Compound & Space group & Functional & Result \\
\hline
MnSb$_{4}$Se$_{7}$ & No. 12 & r2SCAN+rVV10 & formation energy relative to the convex hull 14 meV atom⁻¹; crystal binding energy relative to isolated atoms 3.18 eV per atom; mass density 5.71 g/cm3; heat of formation with spin-orbit effects included -0.375 eV per atom \\
Cs2RbAlH6 & Fm-3m & DFT (r2SCAN) & formation energy relative to the convex hull 0.0 meV atom⁻¹; crystal binding energy relative to isolated atoms 2.30 eV per atom; mass density 3.51 g/cm3 \\
LiNbO3-type manganese metastannate & - & r2SCAN+U & formation energy relative to the convex hull 14 meV atom⁻¹; mass density 6.23 g/cm3; heat of formation with spin-orbit effects included -1.964 eV per atom \\
CsLiCeTe$_{3}$ & No. 11 & r2SCAN+rVV10 & formation energy relative to the convex hull 67 meV atom⁻¹; crystal binding energy relative to isolated atoms 3.73 eV per atom; mass density 4.80 g/cm3; heat of formation with spin-orbit effects included -1.360 eV per atom \\
BiAsSe$_{3}$ & No. 11 & r2SCAN+rVV10 & formation energy relative to the convex hull 133 meV atom⁻¹; crystal binding energy relative to isolated atoms 2.90 eV per atom; mass density 5.61 g/cm3; heat of formation with spin-orbit effects included -0.100 eV per atom \\
Ba$_{8}$NiAu$_{2}$ & No. 12 & r2SCAN+rVV10 & formation energy relative to the convex hull 52 meV atom⁻¹; crystal binding energy relative to isolated atoms 3.00 eV per atom; mass density 4.75 g/cm3; heat of formation with spin-orbit effects included -0.236 eV per atom \\
Na2AgAs & Cmcm & DFT (r2SCAN) & formation energy relative to the convex hull 0.0 meV atom⁻¹; crystal binding energy relative to isolated atoms 2.45 eV per atom; mass density 4.18 g/cm3 \\
K$_{4}$PaU$_{3}$O$_{12}$ & No. 229 & r2SCAN+U & formation energy relative to the convex hull 0.0 meV atom⁻¹; mass density 6.66 g/cm3 \\